Task: estimate the r2SCAN meta-GGA result for La₂Rh₂Zn₁₅ (R3̄m, #166).
Answer: states at the Fermi level 0.35 per eV per atom

Q: What does r²SCAN + SOC give for Hg₂ZnTe₃ (Cc, #9) (remark: The undoped crystal's own electrons and holes change the coefficient by 10 μV/K or more up to 10¹⁹ per cm³ at 300 K, up to 10¹⁹ at 600 K and up to 10²⁰ at 900 K, and the second set's often at heavier doping and lower temperature too. Those values, of which some even have their sign reversed, hang on the gap, and on giving electrons and holes the same relaxation time. r2SCAN usually makes a gap too narrow. HSE06 gives these bands a gap of 0.38 eV)?
A: The undoped conductivity over relaxation time (third, 300 K) is 0.33 ×10¹⁸ per Ω m s, the undoped conductivity over relaxation time (third, 600 K) is 0.88 ×10¹⁸ per Ω m s and the undoped conductivity over relaxation time (third, 900 K) is 1.7 ×10¹⁸ per Ω m s.

Q: What does r²SCAN+U give for MgMn₅O₈ (I4̄m2, #119)?
A: The formation energy is -2.20 eV/atom.

Task: estimate the r2SCAN meta-GGA result for Sc₂CrZnC (P4/mmm, #123).
Answer: formation energy -0.40 eV/atom

Task: estimate the r2SCAN meta-GGA result for the (100) surface plane of NbFeAs (Pnma, #62) (Nb-terminated, with Fe beneath).
Answer: outer atoms move out from slab middle (Nb) -0.62 Å

Task: estimate the r²SCAN with HSE06 band edges result for a Nb_Ta center in Li₂TaNbO₆ (R3, #146) (remark: further charges may be stable).
Answer: zero phonon line (electron capture at charge +3) 4.09 eV, relaxation energy (electron capture at charge +3) 1.34 eV, mean phonon energy (electron capture at charge +3) 80 meV, lower bound on the Huang Rhys factor (electron capture at charge +3) 16.8, classical barrier to nonradiative capture (electron capture at charge +3) 1.42 eV and emission peak if radiative (electron capture at charge +3) 2.76 eV

Task: estimate the HSE06 hybrid DFT result for an Au_Si center in amorphous SiO₂ (avg. over sites) (remark: this method failed its lab check; a learned potential made the glass; HSE06 spreads holes too much in silica; only 3 of 6 sites gave a value).
Answer: effective correlation energy U (charge -1) 3.73 eV

Task: estimate the r2SCAN meta-GGA result for NiPd₆Zn₂ (P4₂/mnm, #136).
Answer: nearest neighbours (Ni–Pd) 2.53 Å and nearest neighbours (Pd–Zn) 2.61 Å

Task: estimate the r²SCAN+rVV10 result for Rb₂Mg₅Sb₄ (Cmcm, #63).
Answer: field gradient Vzz (Rb) 2.82 ×10²¹ V/m², field gradient's asymmetry (Rb) 0.23, quadrupole coupling size (Rb) 9.09 MHz and highest NQR line (Rb) 4.59 MHz

Task: estimate the r2SCAN meta-GGA result for Ca6Ag16N (Im-3m) (remark: metallic, and in good metals electrons carry most of the heat).
Answer: bulk over shear modulus 2.64, longitudinal sound speed 3.98 km/s, transverse sound speed 2.00 km/s, mean sound speed 2.24 km/s, Debye temperature 244 K and minimum lattice thermal conductivity 0.59 W/(m K)

Q: What does r2SCAN meta-GGA give for Ti₄Ta₂C₃As₃ (C2/c, #15)?
A: The nearest neighbours (Ta–C) is 2.18 Å, the nearest neighbours (Ti–C) is 2.18 Å and the nearest neighbours (Ti–As) is 2.59 Å.

Q: What does evGW0@r²SCAN give for KPF₆ (R3̄, #148) (+1.8% shear deformation between [0001] and [112̄0]) (remark: doubtful: the cell may not be fully relaxed)?
A: The computed smallest direct gap is 13.18 eV.

Q: What does r2SCAN meta-GGA give for PdPt₃Ga₄ (R3, #146)?
A: The mean interband ε2 from 800 to 2500 nm is 28.

Task: estimate the r2SCAN meta-GGA result for La₄Sn₂Si (C2/m, #12).
Answer: volume 32.3 Å³/atom

Task: estimate the r2SCAN meta-GGA result for CrFe₂B₄ (Immm, #71).
Answer: states at the Fermi level per eV per atom of its element (Cr 3d) 0.65, states at the Fermi level per eV per atom of its element (Fe 3d) 0.55 and states at the Fermi level per eV per atom of its element (B 2p) 0.057

Q: What does r2SCAN meta-GGA give for Hf₃Ru₄P₄ (Immm, #71)?
A: The plasma frequency is 3.37 eV, the rms Fermi velocity is 4.00 ×10⁵ m/s, the resistivity times mean free path is 18.7 ×10⁻¹⁶ Ω m², the lowest plasma frequency is 2.29 eV, the highest plasma frequency is 3.88 eV and the resistivity times mean free path along best axis is 14.6 ×10⁻¹⁶ Ω m².

Task: estimate the r²SCAN+rVV10 result for Sr₂CaSnSe₄ (P2/m, #10) (300 K).
Answer: frequency below which heat is carried in 100 nm grains (50%) 64 cm-1 and frequency below which heat is carried in 100 nm grains (90%) 130 cm-1

Task: estimate the r²SCAN with HSE06 band edges result for Cl on O's site in Ba3Sc(CO3)F7 (Cmcm) (site 8g at 0.1 0.59 0.25, in the growth that favours it most) (remark: further charges may be stable).
Answer: formation energy with Fermi level in mid gap 2.78 eV

Q: What does r2SCAN meta-GGA give for ordered PbSe₀.₅Te₀.₅ (Pmm2, #25)?
A: The lowest optical phonon at the zone centre (negative if imaginary) is -43.67 cm⁻¹.

Q: What does r²SCAN+U give for TlCr₂HfO₈ (P2/c, #13)?
A: The volume is 17.1 Å³/atom.

Task: estimate the phonons alone in PBEsol, at 300 K, with spin-orbit coupling result for RbY4BiTe4 (R3m).
Answer: phonon-limited resistivity at 300 K, with spin-orbit coupling 60.14 μΩ cm and mean free path of electrons at 300 K, with spin-orbit coupling 5.2 nm

Q: What does r2SCAN meta-GGA give for CuCo₄AlSe₈ (F4̄3m, #216)?
A: The electronic permittivity is 16.0, the ionic permittivity is 0.59, the refractive index is 4.00, the birefringence is 0.000, the reflectance below the gap is 0.360 and the electronic polarisability is 50.8 Å³ per formula unit.

Task: estimate the r2SCAN meta-GGA result for CaAg₈ (I4/mmm, #139).
Answer: interband ε2 (0.5 eV) 124, interband ε2 (0.75 eV) 47, interband ε2 (1 eV) 19, interband ε2 (1.25 eV) 9.5, interband ε2 (1.5 eV) 6.7 and interband ε2 (2 eV) 5.2

Q: What does r²SCAN+rVV10 give for YSb₂ (C2/m, #12)?
A: The interband ε2 (3 eV) is 16 and the interband ε2 (5 eV) is 9.5.